Computed values

We ran r²SCAN+rVV10 on Sr2MnAlTe5 (Cmc21) and found that its states at the Fermi level per eV per atom of its element (Sr 4d) is 0.043, its states at the Fermi level per eV per atom of its element (Mn 3d) is 0.20, its states at the Fermi level per eV per atom of its element (Al 3p) is 0.018, its states at the Fermi level per eV per atom of its element (Te 5s) is 0.005 and its states at the Fermi level per eV per atom of its element (Te 5p) is 0.30.